Computed values

Task: estimate the r2SCAN + SOC result for holes in AgScCr2O8·2H2O (P-1) (remark: The undoped crystal's own electrons and holes change the coefficient by 10 μV/K or more up to 10¹⁸ per cm³ at 900 K, and the second set's often at heavier doping and lower temperature too. Those values hang on the gap, and on giving electrons and holes the same relaxation time. r2SCAN usually makes a gap too narrow. HSE06 gives these bands a gap of 2.81 eV; The holes are so heavy that they may hop rather than move in bands, which the calculation assumes).
Answer: largest ratio of power factor to scattering time at 300 K 2.8 ×10¹⁰ W/(m K² s), largest ratio of power factor to scattering time at 600 K 2.0 ×10¹⁰ W/(m K² s) and largest ratio of power factor to scattering time at 900 K 1.4 ×10¹⁰ W/(m K² s)

Task: estimate the r2SCAN + SOC result for p-type conduction in ZnIn<sub>2</sub>Se<sub>3</sub>S (P1).
Answer: maximum PF/τ at 300 K with a Seebeck coefficient of at least 100 μV/K in magnitude 9.2 ×10¹⁰ W/(m K² s)

Task: estimate the r2SCAN + SOC result for holes in SrAl2O4 (P63).
Answer: largest ratio of power factor to scattering time at 300 K 4.7 ×10¹⁰ W/(m K² s)

Q: What does HSE06 hybrid DFT give for p-type conduction in Ruddlesden-Popper SrSm<sub>2</sub>Al<sub>2</sub>O<sub>7</sub>?
A: The largest ratio of power factor to scattering time at 300 K is 12 ×10¹⁰ W/(m K² s), the largest ratio of power factor to scattering time at 600 K is 32 ×10¹⁰ W/(m K² s) and the largest ratio of power factor to scattering time at 900 K is 48 ×10¹⁰ W/(m K² s).